Simulation summary

We ran AM05 on rock salt scandium mononitride [Fm-3m, cubic] and found that its unit cell volume (8 atoms) is 89.27 Å³.

When Zr2MoC3 [P63/mmc, hexagonal] is calculated with DFT-r2SCAN, the unit cell volume (Z = 2) is 143.3 Å³.

When CaIn2Se4 [Aem2, orthorhombic] is calculated with DFT-PBEsol, the cell volume V (28 atoms) is 781.1 Å³.

We ran PET-OMAD-S (machine-learned potential) on face-centered cubic metallic lead and found that its unit cell volume is 120.2 Å³ and its number of atoms in the cell is 4.

We ran r²SCAN+rVV10 on La2Ir [P-3m1, trigonal] and found that its volume of the unit cell is 103.4 Å³ and its number of formula units Z is 1.

We ran DFT-r2SCAN on AlGa3AsSb3 [Cm, monoclinic] and found that its volume of the conventional unit cell is 440.4 Å³, its number of formula units Z is 2 and its volume per atom is 27.53 Å³.

We ran DFT-PBEsol on In4AlP2Sb3 [Imm2, orthorhombic] and found that its cell volume is 590.5 Å³ and its number of formula units Z is 2.

When CoOs3 [Pmmm] is calculated with DFT-r2SCAN, the unit cell volume (16 atoms) is 219.7 Å³ and the volume per atom is 13.73 Å³.